Simulation summary

| Compound | Space group | System | Theory | Remark | Result |
|---|---|---|---|---|---|
| Cu3Pt | Pm-3m, cubic | point defect Fe_Pt, doped with 25% iron | HSE06 | doubtful: the run may have ended in a false, metastable or unconverged electronic or spin state | density of states within about 0.4 eV of the Fermi level 0.238 states/eV per atom; spin polarisation near the Fermi level -24.71 %; net spin moment of the cell 3.64 μB; largest spin moment on one atom 3.389 μB |
| AlIn6P3As4 | Cm, monoclinic | - | BEEF-vdW | - | density of states within about 0.4 eV of the Fermi level 0.451 states/eV per atom |
| AlNi | Pmmn, orthorhombic | - | r2SCAN-L | - | density of states within about 0.4 eV of the Fermi level 0.457 states/eV per atom |
| V2Nb2C3Si | P3m1 | Ti substituting for V (site 3 of 4), 25% Ti | TM | - | density of states within about 0.4 eV of the Fermi level 0.475 states/eV per atom |
| Co3IrSc2 | R-3m, rhombohedral | - | HSE06 | - | density of states within about 0.4 eV of the Fermi level 0.740 states/eV per atom |
| ordered FeSi0.75Ge0.25 | Im-3m, cubic | - | r2SCAN | doubtful | density of states within about 0.4 eV of the Fermi level 0.367 states/eV per atom |
| BiSn2Hg2As3 | C2, monoclinic | - | PBEsol | - | density of states within about 0.4 eV of the Fermi level 0.134 states/eV per atom; energy of mixing from HgSnAs2 and HgSnBi2 in the I-42d structure 13.54 meV/atom |
| Al4Cu4Pt2IrCoZr4 | I-42m, tetragonal | - | optB86b-vdW | - | density of states within about 0.4 eV of the Fermi level 0.543 states/eV per atom |
| Al2MoTi2 | P-1, triclinic | - | r2SCAN | - | density of states within about 0.4 eV of the Fermi level 0.682 states/eV per atom |
| Al3Zr | R-3m, rhombohedral | - | revTPSS | - | density of states within about 0.4 eV of the Fermi level 0.419 states/eV per atom |
| NbW | I41/amd | - | BLYP | - | density of states within about 0.4 eV of the Fermi level 0.698 states/eV per atom |
| AgCuSbS4 | Imma | neutral Ag vacancy, 28-atom cell | PBEsol | - | density of states within about 0.4 eV of the Fermi level 0.404 states/eV per atom |
| ordered HfSb0.25As0.5P0.25 | P-6m2, hexagonal | point defect Ga_Sb, on 1 of 4 sublattice sites | r2SCAN | - | density of states within about 0.4 eV of the Fermi level 0.342 states/eV per atom |
| Ba3CoC4 | P-1 | - | r2SCAN-L | - | density of states within about 0.4 eV of the Fermi level 0.435 states/eV per atom |
| GaScY | P4/nmm, tetragonal | point defect Ga_Sc^0, supercell of 24 atoms | r2SCAN | - | density of states within about 0.4 eV of the Fermi level 1.037 states/eV per atom |
| Ga4InZn3Ca2 | P-4m2, tetragonal | - | PBEsol | doubtful: it relaxed to a cell whose proportions differ from the given one's by over 8% | density of states within about 0.4 eV of the Fermi level 0.304 states/eV per atom |